## diamond (C) containing 10^18.82 Be atoms/cm³, synthesized in 10^−1 bar of hydrogen at 1100 °C and subsequently heat-treated at 700 °C
r2SCAN results
remark: hydrogen from H2 or its compound with the anion, whichever gives it the lower chemical potential
dopant chemical potential relative to saturation: 3.65 eV

## ZnSe, doped with 10^17.7 cm⁻³ Li, grown at 850 °C with anion share 1
HSE (33% exact exchange) defect and phase energies in mass action results
dopant chemical potential relative to saturation: -0.522 eV